First-principles data

According to PBE+D3, ZnGePAs (space group P3m1) has a unit cell volume of 86.71 Å³ and a number of atoms in the cell of 4. At the PET-OMat-S (machine-learned potential) level, TiNbCu (space group P4/nmm) shows a unit cell volume (Z = 2) of 94.37 Å³. According to DFT (r2SCAN), Eu4PdPt3 (space group Pm) has a unit cell volume (Z = 1) of 194.9 Å³. According to DFT (r2SCAN), MgCo6B6 (space group Cmmm) has a unit cell volume of 222.0 Å³, a number of atoms in the cell of 26 and a volume per atom of 8.540 Å³. According to DFT (PBEsol), wurtzite aluminum phosphide (space group P6_3mc) has a unit cell volume of 81.78 Å³ and a number of formula units Z of 2. According to r2SCAN+rVV10, Al2NbVTe6 (space group P1) has a unit cell volume (Z = 6) of 1755 Å³. According to DFT (r2SCAN), stillwellite-type LaSiBO5 (space group P3_1) has a unit cell volume of 277.0 Å³, a number of formula units Z of 3 and a volume per atom of 11.54 Å³. At the r2SCAN+rVV10 level, Sr2Y2Se5 (space group Pnnm) shows a unit cell volume (36 atoms) of 1014 Å³ and a volume per atom of 28.16 Å³.